Simulation summary

rhombohedral Cd<sub>3</sub>HgSb<sub>4</sub>As<sub>4</sub> in R3m, under biaxial strain of +4.5% in the (0001) plane, other dimensions fixed / AM05 (remark: doubtful) / strain-induced change in total energy: 25.49 meV/atom
Nb2Pt9Al in P4/mmm, Au substituting for Pt (site 3 of 4), 1 in 18 / r2SCAN / substitution energy E<sub>sub</sub>: 1.5 eV
CsSmSiS4 in P212121, (001) surface / r2SCAN+rVV10 / E<sub>surf</sub>: 0.2 J/m²
orthorhombic LiBa<sub>5</sub>GaN<sub>3</sub>F<sub>5</sub> in Pnma / r2SCAN / V<sub>zz</sub> at the Li nucleus: 0.181 ×10²¹ V/m² / Li quadrupolar asymmetry parameter η<sub>Q</sub>: 0.07 / abs(C<sub>Q</sub>) for Li: 0.175 MHz / highest Li NQR frequency: 0.088 MHz / V<sub>zz</sub> at the Ga nucleus: 20.1 ×10²¹ V/m² / Ga quadrupolar asymmetry parameter η<sub>Q</sub>: 0.10
orthorhombic ThHf<sub>2</sub>N<sub>4</sub> in Pnma / HSE06 / theoretical minimum vertical gap between the valence and conduction bands: 1.07 eV / theoretical band gap with SOC: 1.06 eV
Ti7O13 in P-1 / r2SCAN+U / K<sub>0</sub>: 196 GPa
tetragonal BaMgAsF in P4/nmm, keeping the BaMgPF lattice / PBEsol / static dielectric constant ε<sub>0</sub>: 13
Ta3W13 in Pm-3m / r2SCAN / volume: 16 A^3/atom
orthorhombic GeAsSe(001) deposited on cubic Y<sub>2</sub>O<sub>3</sub>(110) / r2SCAN+rVV10 / work of separation per unit area: 0.394 J/m² / shortest interatomic distance across the interface: 2.65 Å / potential step due to the interface dipole: 0.574 eV
SrHgPb in P63mc / r2SCAN / DOS at E<sub>F</sub> with SOC: 0.16 per eV per atom
rhombohedral Nd<sub>3</sub>TmO<sub>6</sub> in R-3 / r2SCAN / D<sub>calc</sub>: 7.06 g/cc / E<sub>hull</sub> (compound itself excluded from the hull): -7 meV/atom
hexagonal Hf(10-10) deposited on rhombohedral BaGeF<sub>6</sub>(01-12) / r2SCAN+rVV10 (remark: this method failed a lab check: work of separation) / work of separation per unit area: 1.73 J/m²
orthorhombic PtAu<sub>6</sub>In in Amm2 / r2SCAN / Im ε<sub>inter</sub> at ħω = 0.5 eV: 55 / Im ε<sub>inter</sub> at ħω = 0.75 eV: 39 / Im ε<sub>inter</sub> at ħω = 1 eV: 36 / Im ε<sub>inter</sub> at ħω = 1.25 eV: 35 / Im ε<sub>inter</sub> at ħω = 1.5 eV: 20 / Im ε<sub>inter</sub> at ħω = 2 eV: 12
tetragonal CaIrSi in P4/nmm / r2SCAN / partial DOS of Ca 3d states at E<sub>F</sub> per eV and Ca atom: 0.55 / partial DOS of Ir 5d states at E<sub>F</sub> per eV and Ir atom: 0.26 / partial DOS of Si 3p states at E<sub>F</sub> per eV and Si atom: 0.31
orthorhombic SrCaSn in Pnma / r2SCAN with spin–orbit coupling (remark: The undoped crystal's own electrons and holes change the coefficient by 10 μV/K or more up to 10¹⁸ per cm³ at 600 K and up to 10¹⁹ at 900 K, and the second set's often at heavier doping and lower temperature too. Those values, of which some even have their sign reversed, hang on the gap, and on giving electrons and holes the same relaxation time. r2SCAN usually makes a gap too narrow. HSE06 gives these bands a gap of 0.64 eV) / intrinsic c-axis conductivity per unit relaxation time (σ<sub>c</sub>/τ) at room temperature: 1.4e-05 ×10¹⁸ per Ω m s / intrinsic c-axis conductivity per unit relaxation time (σ<sub>c</sub>/τ) at T = 600 K: 0.0097 ×10¹⁸ per Ω m s / intrinsic c-axis conductivity per unit relaxation time (σ<sub>c</sub>/τ) at T = 900 K: 0.13 ×10¹⁸ per Ω m s
fluorite ceria, valence-band holes / HSE06 with spin–orbit coupling / absolute Seebeck coefficient S(T = 300 K) at doping level N = 1e+18 cm⁻³: 753 μV K⁻¹ / absolute Seebeck coefficient S(T = 300 K) at doping level N = 1e+19 cm⁻³: 555 μV K⁻¹ / absolute Seebeck coefficient S(T = 300 K) at doping level N = 1e+20 cm⁻³: 358 μV K⁻¹ / absolute Seebeck coefficient S(T = 300 K) at doping level N = 1e+21 cm⁻³: 172 μV K⁻¹